DFT results

r2SCAN meta-GGA gives antifluorite K2Se in Fm-3m a density of 2.30 g/cm³, an energy above competing phases of -191 meV/atom and a cohesive energy of 2.71 eV/atom. As measured, it has a density of 2.29 g/cm³ and a cohesive energy of 2.7 eV per atom (heats of formation). r2SCAN meta-GGA gives cubic Ag2O in Pn-3m a density of 7.15 g/cm³, an energy above competing phases of -10 meV/atom and a cohesive energy of 3.01 eV/atom. Experiment gives it a density of 7143 kg/m³ (290 K) and a cohesive energy of 2.9219 eV per atom (cubic, 0 K). r2SCAN+rVV10 predicts that the bismuth beryllium chloride BiBeCl5 in C2/c has a density of 3.69 g/cm³ and a cohesive energy of 3.26 eV/atom. DFT (PBE) predicts that α-AlPO4 has a density of 2.45 g/cm³, an energy above competing phases of 9 meV/atom and a cohesive energy of 5.85 eV/atom. Experimentally, AlPO4 (P3121) has a density of 2.618 g/cm³ (berlinite, calculated from X-ray cell). r2SCAN meta-GGA predicts that Ti6Mn7H3 in R32 has a density of 5.60 g/cm³, a cohesive energy of 3.80 eV/atom and a states at Fermi level of 0.59 per eV per atom. DFT (PBEsol) predicts that Li3PtSi in R3m has a density of 6.00 g/cm³ and a states at Fermi level of 0.17 per eV per atom. DFT (PBE) predicts that the chromium ruthenium oxide Cr2RuO6 in Cmmm has a density of 5.56 g/cm³, an energy above competing phases of 20 meV/atom, a cohesive energy of 5.34 eV/atom and a states at Fermi level of 0.40 per eV per atom. r2SCAN+U gives VO2 in P63/mmc a density of 1.62 g/cm³, an energy above competing phases of 154 meV/atom and a states at Fermi level of 0.25 per eV per atom. Experiment gives VO2 (P21/c) a density of 4.65 g/cm³.